In0.5Al0.5P/In0.4375Ga0.5625P on GaAs(001) | HSE06 + spin-orbit coupling | band offset CBM(In0.4375Ga0.5625P) − CBM(In0.5Al0.5P) 0.035 eV | band offset VBM(In0.5Al0.5P) − VBM(In0.4375Ga0.5625P) -0.279 eV | calculated E_g(In0.5Al0.5P) 2.199 eV | calculated E_g(In0.4375Ga0.5625P) 1.955 eV
Hg0.625Cd0.375S0.125Te0.875/Hg0.6875Cd0.3125Se0.1875Te0.8125 on CdS0.1875Te0.8125(110) | HSE06 + spin-orbit coupling | band offset CBM(Hg0.6875Cd0.3125Se0.1875Te0.8125) − CBM(Hg0.625Cd0.375S0.125Te0.875) -0.073 eV | band offset VBM(Hg0.625Cd0.375S0.125Te0.875) − VBM(Hg0.6875Cd0.3125Se0.1875Te0.8125) -0.029 eV | calculated E_g(Hg0.625Cd0.375S0.125Te0.875) 0.161 eV | calculated E_g(Hg0.6875Cd0.3125Se0.1875Te0.8125) 0.060 eV
KTa0.75Nb0.25O3/CaHf0.5Ti0.5O3 on SrTiO3(001) | a dielectric-dependent hybrid + spin-orbit coupling (remark: this method failed a lab check: barrier for electrons) | band offset CBM(CaHf0.5Ti0.5O3) − CBM(KTa0.75Nb0.25O3) 1.390 eV
Zn0.9375Mg0.0625Se/Ge heterojunction, coherently strained to (110)-oriented Ge | HSE06 + spin-orbit coupling (remark: this method failed a lab check: barrier for electrons) | band offset CBM(Ge) − CBM(Zn0.9375Mg0.0625Se) -0.045 eV
In0.1875Ga0.8125As0.9375P0.0625/In0.9375Al0.0625As on InP(001) | HSE06 + spin-orbit coupling | band offset CBM(In0.9375Al0.0625As) − CBM(In0.1875Ga0.8125As0.9375P0.0625) -0.219 eV | band offset VBM(In0.1875Ga0.8125As0.9375P0.0625) − VBM(In0.9375Al0.0625As) 0.008 eV | calculated E_g(In0.1875Ga0.8125As0.9375P0.0625) 0.676 eV | calculated E_g(In0.9375Al0.0625As) 0.465 eV
InAs/In0.25Al0.625Ga0.125As0.3125Sb0.6875 on InP(001) | HSE06 + spin-orbit coupling | band offset CBM(In0.25Al0.625Ga0.125As0.3125Sb0.6875) − CBM(InAs) 1.15 eV | band offset VBM(InAs) − VBM(In0.25Al0.625Ga0.125As0.3125Sb0.6875) -0.281 eV | calculated E_g(InAs) 0.319 eV | calculated E_g(In0.25Al0.625Ga0.125As0.3125Sb0.6875) 1.19 eV
Ge/Al0.5625Ga0.4375As heterojunction, coherently strained to (110)-oriented Ge | HSE06 + spin-orbit coupling (remark: this method failed a lab check: barrier for electrons) | band offset CBM(Al0.5625Ga0.4375As) − CBM(Ge) 0.276 eV
Si0.71875Ge0.28125/Si0.25Ge0.75 heterojunction, coherently strained to (110)-oriented Si | HSE06 + spin-orbit coupling | band offset CBM(Si0.25Ge0.75) − CBM(Si0.71875Ge0.28125) 0.0546 eV | band offset VBM(Si0.71875Ge0.28125) − VBM(Si0.25Ge0.75) -0.502 eV | calculated E_g(Si0.71875Ge0.28125) 0.876 eV | calculated E_g(Si0.25Ge0.75) 0.428 eV
Al0.8125Ga0.1875As0.6875P0.3125/Al0.5625Ga0.4375As0.3125P0.6875 heterojunction, coherently strained to (001)-oriented In0.375Al0.625P | HSE06 + spin-orbit coupling | band offset CBM(Al0.5625Ga0.4375As0.3125P0.6875) − CBM(Al0.8125Ga0.1875As0.6875P0.3125) -0.044 eV | band offset VBM(Al0.8125Ga0.1875As0.6875P0.3125) − VBM(Al0.5625Ga0.4375As0.3125P0.6875) -0.036 eV | calculated E_g(Al0.8125Ga0.1875As0.6875P0.3125) 1.966 eV | calculated E_g(Al0.5625Ga0.4375As0.3125P0.6875) 1.886 eV
Cd0.4375Mg0.5625Se0.3125Te0.6875/Cd0.4375Mg0.5625Se0.625Te0.375 heterojunction, coherently strained to (001)-oriented Zn0.625Cd0.375Te | HSE06 + spin-orbit coupling | band offset CBM(Cd0.4375Mg0.5625Se0.625Te0.375) − CBM(Cd0.4375Mg0.5625Se0.3125Te0.6875) -0.148 eV | band offset VBM(Cd0.4375Mg0.5625Se0.3125Te0.6875) − VBM(Cd0.4375Mg0.5625Se0.625Te0.375) 0.200 eV | calculated E_g(Cd0.4375Mg0.5625Se0.3125Te0.6875) 1.98 eV | calculated E_g(Cd0.4375Mg0.5625Se0.625Te0.375) 2.03 eV
In0.625Ga0.375As/AlAs0.375Sb0.625 heterojunction, coherently strained to (001)-oriented InP | HSE06 + spin-orbit coupling | band offset CBM(AlAs0.375Sb0.625) − CBM(In0.625Ga0.375As) 0.984 eV | band offset VBM(In0.625Ga0.375As) − VBM(AlAs0.375Sb0.625) -0.106 eV | calculated E_g(In0.625Ga0.375As) 0.536 eV | calculated E_g(AlAs0.375Sb0.625) 1.414 eV
BaTi0.5Ge0.5O3/KNbO3 heterojunction, coherently strained to (001)-oriented BaTi0.5Ge0.5O3 | a dielectric-dependent hybrid + spin-orbit coupling (remark: this method failed a lab check: barrier for electrons) | band offset CBM(KNbO3) − CBM(BaTi0.5Ge0.5O3) -1.46 eV
Ba0.5Pb0.5TiO3/NaTaO3 on SrTiO3(001) | a dielectric-dependent hybrid + spin-orbit coupling (remark: this method failed a lab check: barrier for electrons) | band offset CBM(NaTaO3) − CBM(Ba0.5Pb0.5TiO3) 0.600 eV
In0.625Ga0.375As/In0.5625Al0.4375As heterojunction, coherently strained to (001)-oriented In0.625Al0.375As | HSE06 + spin-orbit coupling | band offset CBM(In0.5625Al0.4375As) − CBM(In0.625Ga0.375As) 0.512 eV | band offset VBM(In0.625Ga0.375As) − VBM(In0.5625Al0.4375As) 0.216 eV | calculated E_g(In0.625Ga0.375As) 0.514 eV | calculated E_g(In0.5625Al0.4375As) 1.24 eV
In0.1875Ga0.8125N/Al0.5Ga0.5N heterojunction, coherently strained to (0001)-oriented In0.1875Al0.8125N | HSE06 + spin-orbit coupling | band offset CBM(Al0.5Ga0.5N) − CBM(In0.1875Ga0.8125N) 1.115 eV | calculated E_g(In0.1875Ga0.8125N) 2.390 eV | calculated E_g(Al0.5Ga0.5N) 4.108 eV
In0.4375Ga0.5625As/In0.4375Al0.5Ga0.0625As0.25P0.75 heterojunction, coherently strained to (001)-oriented GaAs | HSE06 + spin-orbit coupling | band offset CBM(In0.4375Al0.5Ga0.0625As0.25P0.75) − CBM(In0.4375Ga0.5625As) 0.539 eV | band offset VBM(In0.4375Ga0.5625As) − VBM(In0.4375Al0.5Ga0.0625As0.25P0.75) 0.755 eV | calculated E_g(In0.4375Ga0.5625As) 0.784 eV | calculated E_g(In0.4375Al0.5Ga0.0625As0.25P0.75) 2.08 eV